Computed values

LiGeBO4 in I-4 | r²SCAN | electronic permittivity 2.87 | ionic permittivity 3.41 | refractive index 1.69 | birefringence 0.011 | reflectance below the gap 0.066 | electronic polarisability 6.41 Å³ per formula unit; vs measured: refractive index 1.6857 (at 589 nm, middle principal value)